Crystal	Symmetry	System	Method	Remark	Result
monoclinic SiSeS	Pm	-	r2SCAN+D3(BJ)	-	atomic volume 26.2 A^3/atom
C7H8O2Te	P-1	-	r2SCAN+D3(BJ)	-	distance from O to its farthest first-shell neighbor 1.430 angstrom
monoclinic Na2Zn3(SeO3)4	C2/c	-	GGA-PBE	-	lattice parameter along the a axis 12.705 angstrom; b lattice parameter 6.788 angstrom; unit-cell edge length c 14.953 angstrom; unit cell parameter beta 89.94 degrees
In6S7	P21/m	-	r2SCAN meta-GGA	-	hole effective mass at 20° from the c* axis 0.32 m₀; hole effective mass along b 0.55 m₀; mh at 20° to [100] 0.90 m₀
tetragonal MgHf2Ga2	P4/mbm	-	r2SCAN meta-GGA	-	mean Bader atomic volume of magnesium 6.2 Å^3; mean Bader atomic volume of hafnium 18.4 Å^3; mean Bader atomic volume of gallium 25.1 Å^3
rhombohedral rubidium hexabromouranate(V) (RbUBr6)	R-3	-	r2SCAN+rVV10 shifted to the HSE06 gap	-	long-wavelength index of refraction 1.95; electronic dielectric constant 3.82; index of refraction n for 589 nm light 2.05; optical birefringence (λ → ∞) 0.028; optical anisotropy Δn (589 nm) 0.033; Abbe's number 12
Pm-3m CoAl(100) on P21/m ZrS3(001)	-	-	r2SCAN+rVV10	-	closest atomic contact across the interface 2.12 angstrom; interfacial dipole shift -0.52 eV
monoclinic Y4SnTe4	C2/m	-	HSE06 + spin-orbit coupling	-	intrinsic S at T = 300 K along the principal axis with the smallest σ -60 uV/K; intrinsic S at T = 600 K along the principal axis with the smallest σ -82 uV/K; intrinsic S at T = 900 K along the principal axis with the smallest σ -90 uV/K
Ba3SnBr2	Immm	-	r2SCAN+rVV10	-	density of states at the Fermi energy including spin-orbit interaction 0.15 per eV per atom
orthorhombic germanium(II) sulfide	-	-	r2SCAN+rVV10	-	∂Pa/∂T at constant strain at 300 K 0.85 MPa/K; ∂Pb/∂T at constant strain at 300 K 1.7 MPa/K; temperature derivative of thermal pressure in the c direction at 300 K 0.90 MPa/K
orthorhombic CaSc4O6	Cmcm	-	r2SCAN meta-GGA	-	Sc 3d orbital occupancy per atom 1.5; occupied Sc 3d band center relative to the Fermi level -5.11 eV; O 2p orbital occupancy per atom 5.0; occupied O 2p band center relative to the Fermi level -6.42 eV
orthorhombic NbPdSi	Pnma	uniaxially strained by +2% along [100], zero transverse strain	r2SCAN meta-GGA	-	density of electronic states g(E) within roughly 0.4 eV on either side of the Fermi level 0.526 states/eV per atom; energy relative to the unstrained structure 5.418 meV/atom; σ_uniaxial (tensile > 0) 5.606 GPa
Cmcm ScGe(010) on F-43m BeTe(110)	-	-	r2SCAN+rVV10	-	closest atomic contact across the interface 2.62 angstrom; interfacial dipole shift -1.41 eV
α-stannous sulfide	-	electron transport	HSE06 + spin-orbit coupling	-	thermopower S with 1e+18 carriers/cm³ at 300 K -341 uV/K; thermopower S with 1e+19 carriers/cm³ at 300 K -159 uV/K; thermopower S with 1e+20 carriers/cm³ at 300 K -46 uV/K
SrCuAlS3	P21/m	-	r2SCAN meta-GGA	-	electron effective mass for density of states calculations 0.78 m₀; NC (300 K) 1.7e+19 cm^-3; gap to the next-higher conduction band 0.19 eV; mh* 1.2 m₀; valence-band density-of-states effective mass 2.7 m₀; VB effective density of states at 300 K 1.1e+20 cm^-3
monoclinic KAgZnS2	P2/c	-	DFT-LDA	-	atomic volume 22.3 A^3/atom
Mg2Cu4Au3	C2/m	-	r2SCAN meta-GGA	-	enthalpy of formation -0.22 eV per atom
tetragonal Sc4PdIn3	P4/mmm	-	r2SCAN meta-GGA	-	Néel temperature TN 165 K; mean-field ordering temperature 285 K; asymptotic Curie temperature 254 K; magnon bandwidth 705 meV
Ti3GeO8	P2	-	HSE06 hybrid DFT	-	enthalpy of formation -2.79 eV per atom
IrRhAl2	Cmme	-	BEEF-vdW	-	atomic volume 14.3 A^3/atom
monoclinic caesium dihydrogen phosphate (CsH2PO4)	P21	electron transport	HSE06 + spin-orbit coupling	-	thermopower S with 1e+18 carriers/cm³ at 900 K -540 uV/K; thermopower S with 1e+19 carriers/cm³ at 900 K -343 uV/K; thermopower S with 1e+20 carriers/cm³ at 900 K -160 uV/K
bixbyite diindium trioxide	-	migration of the Ru interstitial, q=+2	RPA+ on HSE06's orbitals	At the highest saddle the closed shell isn't the lowest electronic state; If the spin changes on the way, to 2 unpaired electrons, the barrier in r2SCAN could be as low as 2.16 eV; this method missed its lab check	barrier to long-range migration in 3D 2.98 eV
orthorhombic BaCa2Au2	Cmc21	-	r2SCAN meta-GGA	-	N_5d(EF) of Ba in states/(eV·Ba atom) 0.90; N_3d(EF) of Ca in states/(eV·Ca atom) 0.46; N_5d(EF) of Au in states/(eV·Au atom) 0.031
orthorhombic SrPt5Ga2	Immm	-	r2SCAN meta-GGA	-	mean net atomic charge of Sr from Bader analysis 1.45 e; mean net atomic charge of Pt from Bader analysis -0.59 e; mean net atomic charge of Ga from Bader analysis 0.74 e
monoclinic Fr2VTeSe2	C2/m	-	r2SCAN+rVV10	-	electron effective mass for density of states calculations 4.3 m₀; NC (300 K) 2.3e+20 cm^-3; energy difference from the first conduction band to the next with the same spin 0.02 eV; mh* 8.5 m₀; valence-band density-of-states effective mass 7.6 m₀; VB effective density of states at 300 K 5.2e+20 cm^-3
rhombohedral SrMgSe2	R-3m	-	r2SCAN+rVV10	-	elastic tensor component C11 93.2 GPa; elastic tensor component C12 36.7 GPa; elastic tensor component C13 35.2 GPa; elastic tensor component C33 101 GPa; elastic tensor component C44 36.7 GPa; elastic tensor component C14 1.1 GPa
rhombohedral PtTe	R-3m	-	AM05	-	longitudinal elastic wave velocity 2.83 km/s; transverse sound speed cT 1.48 km/s; Debye temperature (ΘD) 170 K
tetragonal Sr3FeWO7	I4mm	-	r2SCAN+U	-	largest site-resolved magnetic moment 3.86 Bohr magnetons; volume magnetization μ0M 0.00 T; min(E_non-FM) − EFM -395 meV per magnetic atom
orthorhombic Sr3CaCu4O8	Pmmm	-	r2SCAN meta-GGA	-	ΔE_hull 17 meV/atom; E_coh per atom 4.80 eV per atom; density ρ 5.56 g cm⁻³
orthorhombic Sr2CuAl2	Immm	-	r2SCAN meta-GGA	-	imaginary dielectric function ε2 (interband only) at 3 eV 7.5; imaginary dielectric function ε2 (interband only) at 5 eV 4.0
tetragonal LiNd2Si2	P4/mbm	-	r2SCAN meta-GGA	-	shortest Si–Si distance 2.40 angstrom; nearest-neighbour Li–Si distance 3.02 angstrom; nearest-neighbour Nd–Si distance 3.05 angstrom
RhAsS	P213	-	r2SCAN meta-GGA	-	atomic volume 16.3 A^3/atom